Crystal	Symmetry	Method	Result
MgGa3	Pm-3m	PBEsol	unit-cell volume 70.68 Å³; number of formula units Z 1; volume per atom 17.67 Å³
As1 Hf2 Ni1	P21/m	HSE06	unit-cell volume (8 atoms) 136.6 Å³
Ni4 O6 Zn1	Cmcm	r2SCAN	unit-cell volume 401.3 Å³; number of formula units Z 4
Hf2 O8 Sn1 Zr1	Pmm2	MACE-MPA-0 (machine-learned potential)	unit-cell volume (Z = 1) 138.4 Å³
Al5 As6 In1	Cm	MACE-MPA-0 (machine-learned potential)	unit-cell volume (Z = 2) 581.9 Å³
Cs2 Se4 Zn1 Zr1	Fddd	r2SCAN	unit-cell volume 2354 Å³; number of atoms in the cell 64
As2 Ga3 P1	Cc	r2SCAN	unit-cell volume 524.5 Å³; number of atoms in the cell 24
Cs1 Sb1 Te2	R-3m	HSE06	unit-cell volume (hexagonal axes) 471.9 Å³; number of atoms in the cell 12
rutile tin dioxide	-	optB88-vdW	unit-cell volume 76.14 Å³; number of atoms in the cell 6; volume per atom 12.69 Å³
As1 Bi1 Hg5 P2 Zn1	Amm2	PET-MAD-S 1.6 (machine-learned potential)	unit-cell volume 534.8 Å³; number of formula units Z 2; volume per atom 26.74 Å³
antiferrodistortive strontium titanate	-	AM05	unit-cell volume 237.9 Å³; number of formula units Z 4
Rb2 Se4 Si1	C2/m	r2SCAN+rVV10	unit-cell volume (28 atoms) 896.0 Å³; volume per atom 32.00 Å³
CsMo3Se3	P63/m	r2SCAN+rVV10	unit-cell volume 355.9 Å³; number of formula units Z 2
Al3 As2 Ga1 P2	Amm2	HSE06	unit-cell volume 345.6 Å³; number of atoms in the cell 16
Rb2AgRhCl6	Fm-3m	PET-OMat-S (machine-learned potential)	unit-cell volume 1055 Å³; number of atoms in the cell 40
ordered IrAl0.75Ga0.25	Im-3m	r2SCAN+rVV10	unit-cell volume (16 atoms) 215.3 Å³
S1 Se2 Zn3	P3m1	PET-OMAD-S+D3(BJ) (machine-learned potential)	unit-cell volume 247.6 Å³; number of formula units Z 2
Cl9 Cs3 Sc2	R-3c	r2SCAN+rVV10	unit-cell volume (hexagonal axes) 2453 Å³; number of formula units Z 6
Ag3 Au9 Mg2 Pd2	C2	r2SCAN	unit-cell volume 545.6 Å³; number of formula units Z 2
SiC (silicon carbide)	Pnnm	LDA	unit-cell volume 85.11 Å³; number of formula units Z 4
N4 Sc5 Zr1	P63/mmc	r2SCAN+rVV10	unit-cell volume 277.0 Å³; number of atoms in the cell 20
Ca1 Ga1 La1 S4	P21/m	PBEsol	unit-cell volume (Z = 2) 315.9 Å³; volume per atom 22.56 Å³
H5 K2 Mn1	P4/mmm	r2SCAN	unit-cell volume 129.1 Å³; number of formula units Z 1
Ge (germanium)	P-62m	PBEsol	unit-cell volume (9 atoms) 165.6 Å³; volume per atom 18.40 Å³